First-principles data

Crystal & Space group & System & Method & Remark & ΔH_sol at saturation [eV] & Volume difference relative to the pure host [Å³ per solute atom] \\
\hline
delta1-molybdenum mononitride & - & dilute-limit W incorporation & r2SCAN & it replaces Mo & 0.39 & 0.3 \\
nickel digermanide & Cmce & dilute-limit As incorporation & r2SCAN & it replaces Ge & 0.31 & 2.0 \\